Calculated properties

With r2SCAN, we obtain for MoNi6Rh (space group Fmmm, No. 69) a shortest Ni–Ni distance of 2.44 Å, a Mo–Ni nearest-neighbor distance of 2.51 Å and a Ni–Rh nearest-neighbor distance of 2.54 Å. Calculations on Ba4GaBr3 (space group P2/c, No. 13) with r²SCAN+rVV10 yield a Ba–Ga nearest-neighbor distance of 3.19 Å and a Ba–Br nearest-neighbor distance of 3.31 Å. With r2SCAN, we obtain for Cd2GaSbO6 (space group R3, No. 146) a Ga–O nearest-neighbor distance of 1.97 Å, a Sb–O nearest-neighbor distance of 1.98 Å and a Cd–O nearest-neighbor distance of 2.20 Å. With r2SCAN, we obtain for Cu5AlGe (space group P4/mmm) a Cu–Ge nearest-neighbor distance of 2.42 Å, a Cu–Al nearest-neighbor distance of 2.55 Å and a shortest Cu–Cu distance of 2.55 Å. Calculations on Ag6RuF12 (space group R-3) with r2SCAN yield a Ru–F nearest-neighbor distance of 1.91 Å and an Ag–F nearest-neighbor distance of 2.18 Å. Calculations on C14H10ClP (space group P21) with r²SCAN+rVV10 yield a C–H nearest-neighbor distance of 1.08 Å, a shortest C–C distance of 1.38 Å, a C–P nearest-neighbor distance of 1.89 Å and a P–Cl nearest-neighbor distance of 2.10 Å. With r2SCAN, we obtain for Nb7Mo (space group I4/mmm, No. 139) a Nb–Mo nearest-neighbor distance of 2.82 Å and a shortest Nb–Nb distance of 2.82 Å. Calculations on Ba4NpHf3O12 (space group Im-3m, No. 229) with r2SCAN yield a Hf–O nearest-neighbor distance of 2.05 Å, a Np–O nearest-neighbor distance of 2.20 Å and a Ba–O nearest-neighbor distance of 3.00 Å. With r2SCAN, we obtain for La3Ni8Au (space group R3m) a shortest Ni–Ni distance of 2.50 Å, a La–Ni nearest-neighbor distance of 2.85 Å and a Ni–Au nearest-neighbor distance of 2.87 Å. With r²SCAN+rVV10, we obtain for Pb3SnSe4 (space group P4/mmm, No. 123) a Sn–Se nearest-neighbor distance of 3.01 Å and a Pb–Se nearest-neighbor distance of 3.04 Å. With r2SCAN, we obtain for Zr4CuGa3 (space group Pmm2, No. 25) a Cu–Ga nearest-neighbor distance of 2.49 Å, a shortest Ga–Ga distance of 2.52 Å, a Zr–Cu nearest-neighbor distance of 2.80 Å and a Zr–Ga nearest-neighbor distance of 2.80 Å. Calculations on C5H9N2NaO6 (space group P-1) with r²SCAN+rVV10 yield an O–H nearest-neighbor distance of 0.97 Å, a C–H nearest-neighbor distance of 1.08 Å, an O–N nearest-neighbor distance of 1.23 Å, a C–O nearest-neighbor distance of 1.27 Å, a C–N nearest-neighbor distance of 1.32 Å and a shortest C–C distance of 1.37 Å. Calculations on SrMg14NiO16 (space group Pmmm) with r²SCAN+U yield a Mg–O nearest-neighbor distance of 1.95 Å, a Ni–O nearest-neighbor distance of 1.96 Å and a Sr–O nearest-neighbor distance of 2.17 Å. Calculations on Rb2KCrH6 (space group Fm-3m, No. 225) with r2SCAN yield a Cr–H nearest-neighbor distance of 1.75 Å, a K–H nearest-neighbor distance of 2.58 Å and a Rb–H nearest-neighbor distance of 3.09 Å. With r2SCAN, we obtain for Sc6CuGa5 (space group Cmmm, No. 65) a Sc–Ga nearest-neighbor distance of 2.82 Å and a Sc–Cu nearest-neighbor distance of 2.85 Å. Calculations on LaMn2CmO6 (space group Pmc21) with r²SCAN+U yield a Mn–O nearest-neighbor distance of 1.91 Å, a nearest-neighbour distance d(Cm–O) of 2.35 Å and a La–O nearest-neighbor distance of 2.40 Å.